Calculated properties

Zn3GaAl [C2/m] | r2SCAN meta-GGA | absolute value of the nuclear quadrupole coupling constant of aluminum 3.96 MHz | highest nuclear quadrupole resonance frequency of aluminum 1.10 MHz
ZnSbO2Br [P2_1/m] | r²SCAN+rVV10 | absolute value of the nuclear quadrupole coupling constant of antimony 394 MHz | highest nuclear quadrupole resonance frequency of antimony 116 MHz | electric field gradient Vzz at Br 27.3 ×10²¹ V/m² | (Vxx − Vyy)/Vzz at the Br site 0.15 | absolute value of the nuclear quadrupole coupling constant of bromine 204 MHz | highest nuclear quadrupole resonance frequency of bromine 102 MHz
HfNiC [P-62m] | r2SCAN meta-GGA | absolute value of the nuclear quadrupole coupling constant of nickel 8.89 MHz | highest nuclear quadrupole resonance frequency of nickel 5.13 MHz
KLiInCl3 [P21/m] | r²SCAN+rVV10 | absolute value of the nuclear quadrupole coupling constant of lithium 0.062 MHz | highest nuclear quadrupole resonance frequency of lithium 0.032 MHz | electric field gradient Vzz at In -8.76 ×10²¹ V/m² | (Vxx − Vyy)/Vzz at the In site 0.18 | absolute value of the nuclear quadrupole coupling constant of indium 164 MHz | highest nuclear quadrupole resonance frequency of indium 27.2 MHz
NaTaS6 [Cc] | r2SCAN meta-GGA | absolute value of the nuclear quadrupole coupling constant of tantalum 760 MHz | highest nuclear quadrupole resonance frequency of tantalum 157 MHz
SrAg2MnV2O8 [C2/c] | r²SCAN+U | absolute value of the nuclear quadrupole coupling constant of vanadium 2.02 MHz | highest nuclear quadrupole resonance frequency of vanadium 0.417 MHz
Ca3Ga3Ge3O14 [P321] | r2SCAN meta-GGA | absolute value of the nuclear quadrupole coupling constant of gallium 28.0 MHz | highest nuclear quadrupole resonance frequency of gallium 14.5 MHz
Cs2KRuOF5 [I4mm] | r2SCAN meta-GGA | absolute value of the nuclear quadrupole coupling constant of potassium 0.586 MHz | highest nuclear quadrupole resonance frequency of potassium 0.293 MHz | electric field gradient Vzz at Ru 5.91 ×10²¹ V/m² | (Vxx − Vyy)/Vzz at the Ru site 0.00 | absolute value of the nuclear quadrupole coupling constant of ruthenium 65.8 MHz | highest nuclear quadrupole resonance frequency of ruthenium 19.7 MHz
ZrTiSn [P4/nmm] | r2SCAN meta-GGA | absolute value of the nuclear quadrupole coupling constant of titanium 1.99 MHz | highest nuclear quadrupole resonance frequency of titanium 0.427 MHz | electric field gradient Vzz at Sn -2.29 ×10²¹ V/m² | (Vxx − Vyy)/Vzz at the Sn site 0.00
LuMg2Cr3S8 [R-3m] | r2SCAN meta-GGA | absolute value of the nuclear quadrupole coupling constant of magnesium 0.886 MHz | highest nuclear quadrupole resonance frequency of magnesium 0.266 MHz | electric field gradient Vzz at Cr 1.57 ×10²¹ V/m² | (Vxx − Vyy)/Vzz at the Cr site 0.37 | absolute value of the nuclear quadrupole coupling constant of chromium 5.70 MHz | highest nuclear quadrupole resonance frequency of chromium 2.91 MHz
CoGeTe3 [R-3] | r²SCAN+rVV10 | absolute value of the nuclear quadrupole coupling constant of germanium 33.8 MHz | highest nuclear quadrupole resonance frequency of germanium 5.63 MHz | electric field gradient Vzz at Te 37.7 ×10²¹ V/m² | (Vxx − Vyy)/Vzz at the Te site 0.47
CaPd4InSn2 [R-3m] | r2SCAN meta-GGA | absolute value of the nuclear quadrupole coupling constant of indium 73.7 MHz | highest nuclear quadrupole resonance frequency of indium 12.3 MHz | electric field gradient Vzz at Sn 6.65 ×10²¹ V/m² | (Vxx − Vyy)/Vzz at the Sn site 0.00
HfNiPd [I4mm] | r2SCAN meta-GGA | absolute value of the nuclear quadrupole coupling constant of nickel 22.5 MHz | highest nuclear quadrupole resonance frequency of nickel 11.2 MHz | electric field gradient Vzz at Pd -7.99 ×10²¹ V/m² | (Vxx − Vyy)/Vzz at the Pd site 0.00 | absolute value of the nuclear quadrupole coupling constant of palladium 128 MHz | highest nuclear quadrupole resonance frequency of palladium 38.3 MHz
NaCuPd2F8 [C2/m] | r²SCAN+U | absolute value of the nuclear quadrupole coupling constant of copper 148 MHz | highest nuclear quadrupole resonance frequency of copper 74.3 MHz
MnInO3 (indium manganite) [P2_1/m] | r²SCAN+U | absolute value of the nuclear quadrupole coupling constant of indium 204 MHz | highest nuclear quadrupole resonance frequency of indium 33.3 MHz
Sr2EuSbO6 [P21/c] | r2SCAN meta-GGA | absolute value of the nuclear quadrupole coupling constant of antimony 14.8 MHz | highest nuclear quadrupole resonance frequency of antimony 3.93 MHz
Sr2H3Cl [P-3m1] | r2SCAN meta-GGA | absolute value of the nuclear quadrupole coupling constant of chlorine 0.213 MHz | highest nuclear quadrupole resonance frequency of chlorine 0.106 MHz
C14H14ClNO2S [P-1] | r²SCAN+rVV10 | absolute value of the nuclear quadrupole coupling constant of sulfur 5.99 MHz | highest nuclear quadrupole resonance frequency of sulfur 3.03 MHz | electric field gradient Vzz at Cl 35.0 ×10²¹ V/m² | (Vxx − Vyy)/Vzz at the Cl site 0.15 | absolute value of the nuclear quadrupole coupling constant of chlorine 69.0 MHz | highest nuclear quadrupole resonance frequency of chlorine 34.6 MHz
LaY14Mg [Amm2] | r2SCAN meta-GGA | absolute value of the nuclear quadrupole coupling constant of magnesium 1.99 MHz | highest nuclear quadrupole resonance frequency of magnesium 0.570 MHz
BaIr3Ga2 [P6/mmm] | r2SCAN meta-GGA | absolute value of the nuclear quadrupole coupling constant of gallium 36.7 MHz | highest nuclear quadrupole resonance frequency of gallium 18.3 MHz
LiH2At [Cmcm] | r²SCAN+rVV10 | absolute value of the nuclear quadrupole coupling constant of hydrogen 0.223 MHz | highest nuclear quadrupole resonance frequency of hydrogen 0.168 MHz | electric field gradient Vzz at At -6.92 ×10²¹ V/m² | (Vxx − Vyy)/Vzz at the At site 0.20
CoBiAs [P2_1/c] | r2SCAN meta-GGA | absolute value of the nuclear quadrupole coupling constant of bismuth 271 MHz | highest nuclear quadrupole resonance frequency of bismuth 43.7 MHz | electric field gradient Vzz at As -14.0 ×10²¹ V/m² | (Vxx − Vyy)/Vzz at the As site 0.13 | absolute value of the nuclear quadrupole coupling constant of arsenic 105 MHz | highest nuclear quadrupole resonance frequency of arsenic 52.6 MHz
MgTiRhZn [P4mm] | r2SCAN meta-GGA | absolute value of the nuclear quadrupole coupling constant of zinc 4.95 MHz | highest nuclear quadrupole resonance frequency of zinc 1.49 MHz
CsNaInI3 [P2_1/m] | r²SCAN+rVV10 | absolute value of the nuclear quadrupole coupling constant of sodium 0.611 MHz | highest nuclear quadrupole resonance frequency of sodium 0.328 MHz | electric field gradient Vzz at In 3.33 ×10²¹ V/m² | (Vxx − Vyy)/Vzz at the In site 0.88 | absolute value of the nuclear quadrupole coupling constant of indium 62.2 MHz | highest nuclear quadrupole resonance frequency of indium 9.69 MHz